First-principles data

Formula  Symmetry  Functional  Result
D019 Fe3Ge  P63/mmc  BEEF-vdW  conventional cell volume (Z = 2) 97.29 Å³; volume per atom 12.16 Å³
magnesium cadmium zinc oxide (Mg3Cd3Zn2O8)  P4mm, No. 99  MACE-MPA-0 (machine-learned potential)  conventional cell volume 183.5 Å³; number of formula units Z 1